DFT results

PNF2 [Cmc21]; r2SCAN and r2SCAN+rVV10 (remark: signs depend on the cell's orientation); ionic Pockels tensor component r23^ion 1.17 pm/V; ionic Pockels tensor component r33^ion -0.42 pm/V; ionic Pockels tensor component r42^ion 0.39 pm/V; ionic Pockels tensor component r13^ion 0.26 pm/V; ionic Pockels tensor component r51^ion 0.07 pm/V
CdLu3N [Pm-3m]; DFT-HSE06; V/N 20.8 Å³ per atom
ErBi2O4Cl [P4/mmm], Bi on Er's site; r2SCAN with HSE06 band edges (remark: further charges may be stable); zero-phonon line for electron capture in charge state +1 1.64 eV; average phonon energy for electron capture in charge state +1 66 meV
Sr2Cu(SeO3)2Cl2 [P2_1/c, No. 14]; DFT-r2SCAN; a-axis electron effective mass 6.7 m₀
ZrTaTe4 [P-3m1, No. 164]; r2SCAN+rVV10; magnetic moment 0.00 μ_B/atom
SrSnTe2 [Cm, No. 8]; DFT-PBEsol; electron effective mass m* 0.18 m₀
SrCaNiWO6 [Pc, No. 7]; r2SCAN+U; Ca quadrupolar coupling magnitude 1.84 MHz; highest Ca NQR frequency 0.389 MHz; electric field gradient (EFG) Vzz at nickel nuclei 0.50 ×10²¹ V/m²; EFG asymmetry parameter η at the Ni site 1; Ni quadrupolar coupling magnitude 1.96 MHz; highest Ni NQR frequency 1.13 MHz
CrPt9In2 [P4/mmm, No. 123]; DFT-r2SCAN; EFG asymmetry parameter η at the Cr site 0.00; electric field gradient (EFG) Vzz at indium nuclei 0.81 ×10²¹ V/m²; EFG asymmetry parameter η at the In site 0.00